Calculated properties

r²SCAN gives Ir2InAl (space group P4/mmm) a principal EFG component V_zz at the In site of -4.38 ×10²¹ V/m², an EFG asymmetry (In) of 0.00, an In quadrupolar coupling constant C_Q (absolute value) of 81.7 MHz, a highest zero-field quadrupole resonance frequency of the In nuclei of 13.6 MHz, a principal EFG component V_zz at the Al site of -0.32 ×10²¹ V/m² and an EFG asymmetry (Al) of 0.00.
r²SCAN gives Sn2Ru2LaCa (space group #99) a principal EFG component V_zz at the Ca site of -0.47 ×10²¹ V/m², an EFG asymmetry (Ca) of 0.00, a Ca quadrupolar coupling constant C_Q (absolute value) of 0.459 MHz, a highest zero-field quadrupole resonance frequency of the Ca nuclei of 0.098 MHz, a principal EFG component V_zz at the La site of -2.25 ×10²¹ V/m² and an EFG asymmetry (La) of 0.00.